DFT results

According to r2SCAN meta-GGA, PdGeF₆ (R3̄, #148) has a basal-plane hole effective mass of 28 m₀ and a hole mass parallel to the c-axis of 11 m₀.

At the DFT (PBEsol) level, ordered GeS₀.₂Se₀.₆Te₀.₂ (I4mm, #107) shows a lowest zone-center optical phonon frequency (negative if imaginary) of -97.52 cm-1.

According to r²SCAN+rVV10, Ga₂Se₂S (I4₁md, #109) (temperature: 600 K) has a cutoff frequency for 50% of the phonon heat transport of 29 cm-1 and a cutoff frequency for 90% of the phonon heat transport of 142 cm-1.

According to r²SCAN + SOC, Sc3CoNi8 (R3m) has a spin magnetization μ₀M of 0.23 T.

At the r2SCAN meta-GGA level, Fr₂SrF₄ (I4/mmm, #139) shows a valence-band separation Ev1 − Ev2 of 0.00 eV.

At the r²SCAN+rVV10 level, BaMg2Sb2 (Pnma) shows a distance between the nearest magnesium and antimony atoms of 2.79 angstrom and a distance between the nearest barium and antimony atoms of 3.57 angstrom.

At the optPBE-vdW level, MgZn2S3 (P3m1) shows a theoretical band gap of 2.22 eV.

According to r²SCAN+rVV10 shifted to the HSE06 gap, FrKNaBi (P3̄m1, #164) has a static refractive index n(0) of 2.94, an ε∞ of 8.65, a refractive index at a wavelength of 589 nm of 2.91, an optical birefringence (λ → ∞) of 0.206, an optical birefringence at 589 nm of 0.273 and a direct absorption edge (α = 1 μm⁻¹) of 0.56 eV.